Computed values

With HSE06+SOC, we obtain for electrons in RbCdAuS2 (Pcca) a highest power factor over relaxation time (300 K) of 4.7 ×10¹⁰ W/(m K² s), a highest power factor over relaxation time (600 K) of 14 ×10¹⁰ W/(m K² s) and a highest power factor over relaxation time (900 K) of 26 ×10¹⁰ W/(m K² s).